Simulation summary

r2SCAN meta-GGA run on AuZnAl (F-43m) finished: CIELAB lightness = 95, CIE 1976 a* coordinate = -7, CIELAB b* (+ yellow, − blue) = 22, chroma in the CIE L*a*b* colour space = 23
r²SCAN+U run on Ag2Co3F8 (C2/m) finished: 300 K effective density of valence-band states NV = 3.9e+20 cm⁻³, ΔE to next VB (same spin) = 0.09 eV, absolute energy difference between the majority- and minority-spin VBMs = 0.16 eV
DFT (PBEsol) run on CaCoS2O8 (C2/m), spins parallel finished: V/N = 12.2 Å³ per atom
r²SCAN+rVV10 run on SrLa3Sb3 (P213) finished: saturation magnetic polarisation Js = 0.094 T, spin polarization at the Fermi level = 56 %
r2SCAN meta-GGA run on Mg2BN2Cl (Pbca) finished: 11 component of the elastic stiffness tensor in Voigt notation = 102 GPa, 12 component of the elastic stiffness tensor in Voigt notation = 54.1 GPa, 13 component of the elastic stiffness tensor in Voigt notation = 45.4 GPa, 22 component of the elastic stiffness tensor in Voigt notation = 136 GPa, 23 component of the elastic stiffness tensor in Voigt notation = 83.3 GPa, 33 component of the elastic stiffness tensor in Voigt notation = 116 GPa
r2SCAN meta-GGA run on In2Te2S (Imm2) (remark: signs depend on the cell's orientation) finished: second-order non-linear optical coefficient d31 = -72.8 pm/V, second-order non-linear optical coefficient d32 = 55.1 pm/V, second-order non-linear optical coefficient d33 = -27.5 pm/V
rVV10 run on C2I4O2Pt2 (C2/c), under 2 GPa finished: calculated smallest direct gap = 1.312 eV
r2SCAN meta-GGA run on ScNi2Zn (Fm-3m) finished: imaginary part of the interband dielectric function at 3 eV = 8.6, imaginary part of the interband dielectric function at 5 eV = 7.4
r2SCAN meta-GGA run on Ba2GdCmO6 (Fm-3m) finished: avg. Bader vol. (Ba) = 24.9 Å^3, avg. Bader vol. (Gd) = 13.6 Å^3, mean Bader volume per curium atom = 14.1 Å^3, avg. Bader vol. (O) = 15.0 Å^3
r2SCAN meta-GGA run on (110)-oriented fluorite-type BaF2 surface, outermost layer BaF2, subsurface BaF2 finished: outward shift δz of outer Ba atoms with respect to mid-slab = -0.14 Å, outward shift δz of outer F atoms with respect to mid-slab = -0.07 Å
r2SCAN meta-GGA run on La2MgNi3Ge4 (P-4m2) finished: Mg quadrupolar coupling constant CQ (absolute value) = 2.35 MHz, highest ν_NQR(Mg) = 0.706 MHz
r2SCAN meta-GGA run on ThCr2Si2-type SmIr2Si2 finished: current spin polarization (I_maj − I_min)/(I_maj + I_min) = 0.00 %, minimum plasma frequency over all directions = 3.84 eV, maximum plasma frequency over all directions = 5.50 eV, ρ0λ = 16.4 10⁻¹⁶ Ω m², minimum ρλ over the transport axes = 11.8 10⁻¹⁶ Ω m², resistivity times electron mean free path along the axis where the product is largest = 20.4 10⁻¹⁶ Ω m²
r2SCAN meta-GGA run on Zn3P6N12Cl (R3m) finished: magnetic moment = 0.05 μB per atom
r2SCAN meta-GGA run on Ta2O3(SeO3)2 (P21/c) finished: minimum Se–O interatomic distance = 1.69 Å, minimum Ta–O interatomic distance = 1.89 Å
r²SCAN+rVV10 run on C5H4O2N4 (P-1) finished: modulus of rigidity (G) = 11.4 GPa, modulus of elasticity in tension = 29.0 GPa, Poisson's ratio (μ) = 0.27, crystallographic density Dx = 1.84 g/cm^3, bulk modulus (K) = 16.4 GPa, universal anisotropy factor AU = 9.2
r²SCAN with HSE06 band edges run on α-Ga2O3 (R-3c), substitutional chlorine impurity at the oxygen site (Cl_O) (remark: further charges may be stable) finished: (0/1+) level relative to the valence band maximum = 4.60 eV, (0/1+) level's depth below the conduction band minimum = 0.02 eV